GFN1-xTB (tight binding) gives Ag5FI4 [I4/mmm] a volume of the unit cell (20 atoms) of 561.3 Å³.